Computed values

tetragonal CrPt (space group P4/mmm, #123) by HSE06 (remark: other calculations of this phase find no net moment) => total magnetic moment 3.10 μB per formula unit
CaTi2O5 (space group Pbam) by r²SCAN+rVV10 => total magnetic moment 0.00 μB per formula unit